DFT results

| Compound | Symmetry | System | Method | Remark | Result |
|---|---|---|---|---|---|
| Hf4ZnSnN2 | P-6m2 | - | SevenNet-l3i5 (machine-learned potential) | - | B_0 149 GPa |
| Zr3TiNb2N6 (zirconium titanium niobium nitride) | C2/m | - | optB86b-vdW | - | N(E) within ~0.4 eV of E_F 0.422 states/eV per atom |
| BaZn2Si2O7 | Cmcm | temp. 600 K | r2SCAN | - | 50% quantile of the κ_L-weighted phonon frequency distribution 49 cm-1; 90% quantile of the κ_L-weighted phonon frequency distribution 155 cm-1 |
| Ti-Ta-W compound TiTa6W5 | Amm2 | (001) surface | r2SCAN | - | surface energy 2.9 J/m^2 |
| RhIr2Si2 (rhodium iridium silicide) | P-3m1 | - | r2SCAN | - | R at λ = 450 nm 46 %; R at λ = 550 nm 49 %; R at λ = 633 nm 48 %; R at λ = 650 nm 48 % |
| Cs2TlBr5 (cesium thallium bromide) | Pnma | - | r2SCAN+rVV10 shifted to the HSE06 gap | - | calculated onset–gap separation (E_onset − E_gap) 0.28 eV; direct absorption edge (α = 10 μm⁻¹) 3.00 eV; direct contribution to the absorption coefficient at 589 nm 0.028 per μm; ideal solar cell efficiency for a 0.5 μm thick absorber with direct absorption only 14.2 % |
| FePt1−xPdx (x = 0.5) | P4/mmm | random-alloy phase | r2SCAN | - | mean absolute spin magnetic moment within Fe atomic spheres 3.29 Bohr magnetons; mean absolute spin magnetic moment within Pd atomic spheres 0.39 Bohr magnetons; mean absolute spin magnetic moment within Pt atomic spheres 0.44 Bohr magnetons |
| Y4BBr6 | C2/c | - | r2SCAN+rVV10 | - | DOS(E_F) 0.30 per eV per atom |
| C12H10Cl2HgN2O4 | P-1 | at 1 GPa | HSE06+BSE | - | binding energy of the first direct exciton 1.046 eV |
| YbBiGeO5 | Pbca | - | r2SCAN | - | average partial charge on ytterbium by Bader partitioning 2.22 e; average partial charge on bismuth by Bader partitioning 1.95 e; average partial charge on germanium by Bader partitioning 2.45 e; average partial charge on oxygen by Bader partitioning -1.32 e |
| KTmS2 | R-3m | holes | HSE06 | - | Seebeck coefficient at 300 K and a carrier concentration of 1e+18 cm⁻³ 563 μV/K; Seebeck coefficient at 300 K and a carrier concentration of 1e+19 cm⁻³ 366 μV/K; Seebeck coefficient at 300 K and a carrier concentration of 1e+20 cm⁻³ 182 μV/K; Seebeck coefficient at 300 K and a carrier concentration of 1e+21 cm⁻³ 43 μV/K |
| Y2AgSe (yttrium silver selenide) | Cmcm | (110) surface, Ag termination above Y | r2SCAN | - | Δz of surface Ag (positive away from the slab center) -0.12 angstrom |
| amorphous Sr0.9Ga0.1O1.05 on GaN | - | - | dielectric-dependent PBE0 | a learned potential made the glass | calculated insulator band gap 4.529 eV |
| Cs2LiLuI6 | Fm-3m | - | HSE06 | - | crystallographic density D_x 4.681 g/cm³; nearest-neighbor distance averaged over all atoms 3.231 angstrom; unit cell dimension a 11.97 angstrom; mean distance d_avg of the 6 nearest atoms from the Lu site 2.976 angstrom |
| scrutinyite-type SnO2 | - | sulfur substitutional on oxygen | r2SCAN with HSE06 band edges | further charges may be stable | PL band width W(300 K) for hole capture by the 0 state 0.56 eV |
| LaAu2Al4Si | P4/nmm | - | r2SCAN | - | real part of the dielectric function at 633 nm 5.0; imaginary part of the relative permittivity at 633 nm 19 |
| Y-Pt-Sn compound Y2Pt9Sn | P4/mmm | - | r2SCAN | metallic, and in good metals electrons carry most of the heat | bulk/shear modulus ratio 2.76; longitudinal wave velocity 4.17 km s⁻¹; transverse sound velocity 2.06 km s⁻¹; average acoustic velocity 2.31 km s⁻¹; Debye temperature 269 K; κ_min 0.70 W/mK |
| Ag2Ge2O7 | C2/c | - | r2SCAN | - | rigidity modulus 23 GPa; modulus of elasticity in tension 61 GPa |
| LaB3O6 | R3 | temperature: 300 | r2SCAN | - | maximum directional lattice thermal conductivity at 300 K from the Boltzmann transport equation with r2SCAN 16.88 W/mK; average lattice thermal conductivity κ_L at 300 K without isotope scattering (Boltzmann transport equation, r2SCAN) 16.27 W/mK; relative weight of four-phonon processes in the scattering of heat-conducting phonons at 300 K (r2SCAN Boltzmann transport) 2.7 %; Λ at κ_cum/κ_L = 0.5 (r2SCAN phonon BTE, 300 K) 117.4 nm; r2SCAN-BTE κ_l ∥ a at 300 K 15.76 W/mK; lattice contribution to the thermal conductivity along b at 300 K (Boltzmann transport, r2SCAN meta-GGA) 15.76 W/mK |
| Ba2Mg3H10 (barium magnesium hydride) | C2/m | - | HSE06 | - | calculated E_g^dir 4.47 eV; calculated electronic band gap E_g with SOC included 4.03 eV |
| Ca6N3I2Cl | P-3m1 | - | a fit to the RPA's screening (on r2SCAN's bands) | - | inverse screening length 1.28 Å⁻¹ |
| interface between Cu (001) and olivine-structured Mg2SiO4 (100) | - | - | r2SCAN+rVV10 with HSE06 band edges | - | n-SBH 3.22 eV |
| Mn5Co6Si (manganese cobalt silicide) | Immm | - | HSE06 | - | N(E) within ~0.4 eV of E_F 0.305 states/eV per atom; spin polarization near E_F -17.02 %; largest single-site spin moment (m_max) 3.529 Bohr magnetons |
| Cu2HgF8 (copper mercury fluoride) | P4/mcc | - | r2SCAN | - | ΔH_f -1.6 eV atom⁻¹ |